Q: What does HISS give for Sr2PdAuIn4 [Amm2, orthorhombic]?
A: The N(E) within ~0.2 eV of EF is 0.315 states/eV per atom.

Q: What does WC give for SnGe [P3m1, trigonal] (P = 4.5 GPa)?
A: The N(E) within ~0.2 eV of EF is 0.146 states/eV per atom.

Task: estimate the r²SCAN result for TaFe4Au [F-43m].
Answer: N(E) within ~0.2 eV of EF 0.884 states/eV per atom, spin polarization near the Fermi level -44.73 % and largest local magnetic moment (spin contribution) 2.630 μ_B

Q: What does PBEsol give for AuSn4InSb4 [P2, monoclinic] (-1.5% strain along [001], no Poisson relaxation) (remark: doubtful)?
A: The N(E) within ~0.2 eV of EF is 0.486 states/eV per atom.

Task: estimate the SCAN+rVV10 result for Ti4AlGe [I422, tetragonal].
Answer: N(E) within ~0.2 eV of EF 0.726 states/eV per atom

Q: What does SG4 give for Zn2Ge2Bi3As [C2, monoclinic]?
A: The N(E) within ~0.2 eV of EF is 0.080 states/eV per atom.

Q: What does r²SCAN give for Pb2PtO2F2 [I4/mmm, tetragonal]?
A: The N(E) within ~0.2 eV of EF is 0.309 states/eV per atom.

Q: What does optB86b-vdW give for Zr2CoNiSi2 [C2/m] (-0.75% uniaxial strain along [100])?
A: The N(E) within ~0.2 eV of EF is 0.596 states/eV per atom.

Task: estimate the PBEsol result for SrAg4Sb2 [R-3m] (+3% uniaxial strain along [11-20]).
Answer: N(E) within ~0.2 eV of EF 0.158 states/eV per atom, strain-induced change in total energy 2.369 meV atom⁻¹ and uniaxial tensile stress (negative in compression) 1.528 GPa

Q: What does r²SCAN give for Mg2HfZrAu4 [P4/mmm] (on the lattice of Mg2HfZrRh4)?
A: The N(E) within ~0.2 eV of EF is 0.404 states/eV per atom.